Computed values

When Rb6ThF12 [R-3] is calculated with HSE06, the computed band-gap energy is 0.00 eV.

When rhombohedral AuCuPd2 [R-3m] is calculated with HSE06, the computed band-gap energy is 0.00 eV.

We ran HSE06 on ZnF2·2H2O [C2/m] and found that its computed band-gap energy is 6.75 eV.

We ran r2SCAN on IrCoPtAl [P4mm] and found that its computed band-gap energy is 0.00 eV.

When rhombohedral ordered In0.75Al0.25N [R3m] is calculated with r2SCAN, the computed band-gap energy is 0.43 eV.

We ran PBEsol+DMFT on cubic Fe3Ge [Pm-3m] (biaxially strained by +3% in the (001) plane, cell otherwise fixed) and found that its computed band-gap energy is 0.00 eV.

We ran GW (G₀W₀@HSE06) on DyMoB4 [Pbam] (remark: 4f levels left out) and found that its computed band-gap energy is 0.45 eV.

We ran HSEsol on defect chalcopyrite CdIn2Te4 [I-4] and found that its computed band-gap energy is 1.65 eV. In the lab, it shows a band gap of 1.15 eV (293 K, indirect, unpolarized, optical absorption).

We ran HSE06 on ScMoN2 [R-3m] and found that its computed band-gap energy is 0.00 eV.

When monoclinic P2S6Sn2 [Pc] (structure from r2SCAN relaxation) is calculated with B3LYP (remark: it relaxed far from the starting structure), the computed band-gap energy is 3.31 eV.

We ran HSE06 on a (10-10)-oriented surface of trigonal BPt [P-3m1] (thickness t = 8.0 Å) and found that its computed band-gap energy is 0.00 eV.

We ran HSE06 on monoclinic Cl6IPu [C2/m] and found that its computed band-gap energy is 0.79 eV.

We ran r2SCAN on tetragonal Sn4Te5Zn [I4] and found that its computed band-gap energy is 0.00 eV.

We ran r2SCAN+rVV10 on C14H9MnO7 [P-1] and found that its computed band-gap energy is 2.83 eV.

When trigonal Cl6KMoSr [P-31c] is calculated with HSE06, the computed band-gap energy is 3.82 eV.

We ran HSE06 on NaLi2Np3Se6 [C2/m] and found that its computed band-gap energy is 1.32 eV.

We ran HISS on tetragonal AlNi2V [P4/mmm] (under biaxial strain of +1% in the (001) plane) and found that its computed band-gap energy is 0.00 eV. Experimentally, unstrained AlNi2V (Heusler, Fm-3m) has a band gap of 0 eV (a metal, no gap).

When L12 LaSn3 is calculated with HSE06, the computed band-gap energy is 0.00 eV. As measured, it has a band gap of 0 eV (a metal, no gap).

We ran HSE12s on Sc3Au2Ga [P4/mmm] and found that its computed band-gap energy is 0.00 eV.

We ran HSE06 on orthorhombic ordered RbLiMg0.5Zn0.5Se2 [C222] and found that its computed band-gap energy is 3.21 eV.

When half-Heusler TiCoSb [F-43m] is calculated with HSE06, the computed band-gap energy is 1.41 eV.

When rhombohedral CaIn2O6Sn [R3] is calculated with HSE06, the computed band-gap energy is 3.36 eV.

When tetragonal SiTe4Zn2 [I-42m] is calculated with r2SCAN+rVV10, the computed band-gap energy is 1.54 eV.

When monoclinic ordered ZnZr0.5Ti0.5N2 [Pc] is calculated with DD-r2SCANH with spin-orbit coupling, the computed band-gap energy is 2.69 eV.